Calculated properties

Au4In3Sn3 in P3m1 was studied in r²SCAN, where its E above hull equals 10 meV/atom, its E_coh equals 3.27 eV/atom, its electronic density of states at the Fermi level N(EF) equals 0.33 per eV per atom, its γ_band equals 7.7 mJ/(mol K²), its calculated density equals 10.47 g cm⁻³ and its formation energy with SOC equals -0.212 eV/atom.